DFT results

AlTi2O5F [I4/m]
functional: r²SCAN
unit cell volume: 797.8 Å³
number of formula units Z: 8

Mn3Fe2Ge3 [P63/mcm, No. 193]
functional: MACE-MPA-0 (machine-learned potential)
unit-cell volume (16 atoms): 213.9 Å³

CsS3Cl [R3m, No. 160]
functional: AM05
unit-cell volume (hexagonal axes, Z = 3): 609.6 Å³
volume per atom: 40.64 Å³

TlCdF3 [Amm2, No. 38]
functional: r²SCAN
unit cell volume: 172.2 Å³
number of formula units Z: 2

GdNiAs [P63/mmc, No. 194]
functional: GGA-PBE
volume of the unit cell (6 atoms): 112.9 Å³

V3B2 [P4/mbm, No. 127]
functional: SevenNet-l3i5 (machine-learned potential)
cell volume: 99.05 Å³
number of atoms in the cell: 10

KAu4In6 [P-6m2, No. 187]
functional: GGA-PBEsol
conventional cell volume (Z = 1): 250.2 Å³

GaCl3 [P-1]
functional: r2SCAN+rVV10
unit cell volume (Z = 2): 224.1 Å³

RbAg2SbS4 [P3221]
functional: optB86b-vdW
volume of the unit cell: 633.8 Å³
number of formula units Z: 3

La3As2 [C2/m, No. 12]
functional: r²SCAN
volume of the conventional unit cell: 340.7 Å³
number of atoms in the cell: 10
volume per atom: 34.07 Å³

Sc2Te3 [Fddd, No. 70]
functional: PET-OMAD-S (machine-learned potential)
unit cell volume: 2284 Å³
number of atoms in the cell: 80

CoTiSe [R3m]
functional: r²SCAN
unit cell volume (hexagonal axes, Z = 3): 135.5 Å³